Calculated properties

r2SCAN meta-GGA run on Y₂Au₂In [P4/mbm, no. 127] finished: average volume per atom = 23.4 A^3/atom
r2SCAN meta-GGA run on CsHgHF₆ [Cm, no. 8] finished: average electron effective mass = 5.30 m₀
r2SCAN+rVV10 run on C₁₀H₁₂N₄O₅ [P-1, no. 2] finished: number of 2p electrons per nitrogen atom in filled states = 3.6, DOS-weighted average of E − E_VBM over occupied N 2p states = -6.07 eV
PBEsol+DMFT run on Mn₃Fe₃Co₂Pt₂ [P4mm, no. 99] finished: maximum long-time d-shell magnetic moment in the paramagnetic phase = 3.494 μB, maximum equal-time d-shell moment = 3.670 μB
PBEsol+D3 run on C6H4S4 [P-1], at 3 GPa (remark: doubtful) finished: average electron effective mass = 2.64 m₀
r2SCAN meta-GGA run on Ca₃GeO₀.₂₅N₀.₇₅ [Pm-3m, no. 221], random mixed crystal finished: ⟨d_NN(Ca–O)⟩ = 2.40 angstrom, ⟨d_NN(Ca–N)⟩ = 2.38 angstrom
rev-vdW-DF2 run on HfTi₂Fe₃Al₆ [Imm2, no. 44] (remark: doubtful: it includes the strain energy of another functional's geometry) finished: formation energy = -0.36 eV/atom
r2SCAN meta-GGA run on HfTi2C [Cmmm] finished: formation energy = -0.54 eV/atom
r2SCAN meta-GGA run on VRuB₂ [Pmc2₁, no. 26] finished: G = 142 GPa, Young's modulus of elasticity = 364 GPa, transverse contraction ratio = 0.28, volumetric mass density = 7.72 g/cm3, K = 279 GPa, universal elastic anisotropy (A_U) = 0.82
PBEsol+DMFT run on Mn4Fe2GeSi [P-4m2] finished: maximum long-time d-shell magnetic moment in the paramagnetic phase = 2.472 μB, maximum equal-time d-shell moment = 2.871 μB
r2SCAN meta-GGA run on ordered TiCo₂Ga₀.₅Al₀.₅ [P4/mmm, no. 123] finished: K_0 = 175 GPa
r2SCAN meta-GGA run on V₄FeRu [P4/mmm, no. 123] finished: real dielectric function ε_1(633 nm) = 7.8, imaginary part of the dielectric constant at a wavelength of 633 nm = 34
DFT-LDA run on CaGa₂ [P6₃/mmc, no. 194] finished: mean density of states in a window of roughly ±0.4 eV centred on E_F = 0.156 states/eV per atom
r2SCAN meta-GGA run on La2Zr2O5S2 [I4/mmm] finished: ε_∞ = 4.98, ε_ionic = 12.0, optical refractive index = 2.23, birefringence = 0.057, sub-bandgap reflectance = 0.145, electronic polarizability = 27.0 Å³ per formula unit
r2SCAN with HSE06 band edges run on SrWO₄ [P4/nbm, no. 125], La substitutional on Sr, in the growth that favours it most (remark: further charges may be stable) finished: formation energy at the VBM for charge state +1 = -3.63 eV, formation energy at the VBM for charge state 0 = 0.61 eV
r2SCAN+rVV10 run on La₄InBiN [Cmcm, no. 63] finished: density of states at the Fermi energy including spin-orbit interaction = 0.74 per eV per atom
r2SCAN+rVV10 run on C9H14CdKN3O10 [P-1] finished: K_0 = 28 GPa
r2SCAN meta-GGA run on Cu₃Ag₃In₂ [R-3m, no. 166], -1.5% biaxial strain in the (10-10) plane (remark: doubtful) finished: energy relative to the unstrained structure = 2.748 meV atom⁻¹
r2SCAN meta-GGA run on Fe₆CoPt [P4/mmm, no. 123] finished: average volume per atom = 12.2 A^3/atom
DFT-LDA run on MgIrGe [P-62m] finished: mean density of states in a window of roughly ±0.4 eV centred on E_F = 0.331 states/eV per atom
r2SCAN+U shifted to the HSE06 gap run on Co₂Cr₃O₁₂ [Pbcn, no. 60] finished: calculated optical absorption onset relative to E_g = 0.22 eV, E_onset (direct absorption, α = 10/μm) = 2.66 eV, α_direct at λ = 589 nm = 0.00 per μm, photovoltaic efficiency limit of a 0.5 μm film from direct optical transitions = 13.0 %
vdW-DF3-opt2 run on InAl3As4 [I-42m] finished: calculated band-gap energy = 1.12 eV
DFT-LDA run on YTiIr₂ [P4/mmm, no. 123] finished: mean density of states in a window of roughly ±0.2 eV centred on E_F = 0.826 states/eV per atom, mean Fermi velocity ⟨v_F⟩ = 3.110 10⁵ m/s
HSE06 hybrid DFT run on ThTeO5 [C2/c] finished: calculated E_g^dir = 4.11 eV, calculated fundamental gap including spin–orbit effects = 3.87 eV, calculated minimum direct band gap with spin-orbit coupling = 4.12 eV